First-principles data

## Dy₂Ni₂As (space group P6₃/mmc, No. 194)
r²SCAN results
cell volume (Z = 2): 198.1 Å³
volume per atom: 19.81 Å³

## PbSi₅C₄Ge₂ (space group P3m1, No. 156)
r²SCAN-L results
cell volume: 178.2 Å³
number of formula units Z: 1

## SiGe5N8 (space group Pm)
PBEsol results
cell volume: 168.3 Å³
number of formula units Z: 1
volume per atom: 12.02 Å³

## LiBaP (space group P4/nmm)
vdW-DF3-opt1 results
cell volume (Z = 2): 143.3 Å³

## NbIrIn (space group P-62m)
r²SCAN results
cell volume: 154.9 Å³
number of atoms in the cell: 9

## La₂ON (space group P3̄m1, No. 164)
r²SCAN results
cell volume: 70.44 Å³
number of formula units Z: 1

## Al₅PAsSb₃ (space group R3m, No. 160)
HSE06 results
cell volume (hexagonal axes): 784.4 Å³
number of atoms in the cell: 30
volume per atom: 26.15 Å³

## Ti₂Hf₂VN₅ (space group I4mm, No. 107)
PBEsol results
cell volume: 202.2 Å³
number of formula units Z: 2

## Al₄P₂AsSb (space group Pmm2, No. 25)
GFN1-xTB (tight binding) results
cell volume: 177.6 Å³
number of atoms in the cell: 8
volume per atom: 22.19 Å³

## RbLuV₂O₇ (space group P4/mmm, No. 123)
PBE+U results
cell volume (Z = 1): 146.2 Å³
volume per atom: 13.29 Å³

## Na2AlCoO4 (space group P2/m)
r²SCAN results
cell volume (8 atoms): 74.48 Å³

## Li₄AgFeCl₈ (space group C2/m, No. 12)
r²SCAN+U results
cell volume: 546.0 Å³
number of formula units Z: 2
volume per atom: 19.50 Å³

## CuPt-ordered In₂AsSb
RPBE results
cell volume (hexagonal axes): 410.6 Å³
number of formula units Z: 3

## Ta4NbTiC4 (space group C2/m)
PET-OMat-S (machine-learned potential) results
cell volume: 255.0 Å³
number of atoms in the cell: 20
volume per atom: 12.75 Å³

## Sr₃Lu₂Si₃O₁₂ (space group Ia3̄d, No. 230)
r²SCAN results
cell volume: 2080 Å³
number of formula units Z: 8
volume per atom: 13.00 Å³

## cubic SrNbO₃
r²SCAN results
cell volume (Z = 1): 65.87 Å³

## LiZn₂VMoO₈ (space group R3, No. 146)
r²SCAN results
cell volume (hexagonal axes, 117 atoms): 1736 Å³

## In₄BAs₃Sb₂ (space group R3m, No. 160)
r²SCAN results
cell volume (hexagonal axes, 30 atoms): 847.6 Å³
volume per atom: 28.25 Å³

## Mn₈Pt₇Be (space group I4/mmm, No. 139)
r²SCAN results
cell volume: 460.5 Å³
number of atoms in the cell: 32

## AgInTeSe (space group I2₁2₁2₁, No. 24)
r²SCAN+rVV10 results
cell volume: 487.8 Å³
number of formula units Z: 4

## Cd₂Zn₃S₃Se₂ (space group R3m, No. 160)
PET-OMat-S (machine-learned potential) results
cell volume (hexagonal axes): 716.2 Å³
number of atoms in the cell: 30

## Ag₃Cu₂ (space group Fmmm, No. 69)
BEEF-vdW results
cell volume: 322.3 Å³
number of formula units Z: 4

## AcTaO4 (space group P2/c)
r²SCAN results
cell volume (Z = 2): 177.0 Å³

## Al₅GaN₂As₄ (space group Cm, No. 8)
PET-OMAD-S (machine-learned potential) results
cell volume: 437.6 Å³
number of formula units Z: 2
volume per atom: 18.23 Å³